orthorhombic La<sub>2</sub>CoCu<sub>3</sub> (Pmm2, #25) was studied in DFT-r2SCAN, where its elastic constant (C11) equals 83.0 GPa, its elastic constant (C12) equals 49.8 GPa, its elastic constant (C13) equals 53.7 GPa, its elastic constant (C22) equals 106 GPa, its elastic constant (C23) equals 72.5 GPa and its elastic constant (C33) equals 112 GPa.
Within DFT-r2SCAN, orthorhombic Ta<sub>6</sub>Mn<sub>5</sub>Fe (Immm, #71) is found to have an elastic constant (C44) of 93.7 GPa, an elastic constant (C55) of 154 GPa and an elastic constant (C66) of 93.0 GPa.
tetragonal Tb<sub>5</sub>Ga<sub>3</sub> (I4/mcm, #140) was studied in DFT-r2SCAN, where its elastic constant (C11) equals 106 GPa, its elastic constant (C12) equals 38.5 GPa, its elastic constant (C13) equals 45.4 GPa, its elastic constant (C33) equals 72.6 GPa, its elastic constant (C44) equals 42.7 GPa and its elastic constant (C66) equals 41.0 GPa.
Within DFT-r2SCAN, hexagonal Cu<sub>2</sub>ZrGa (P6<sub>3</sub>/mmc, #194) is found to have an elastic constant (C11) of 229 GPa, an elastic constant (C12) of 105 GPa, an elastic constant (C13) of 93.3 GPa, an elastic constant (C33) of 227 GPa and an elastic constant (C44) of 65.6 GPa.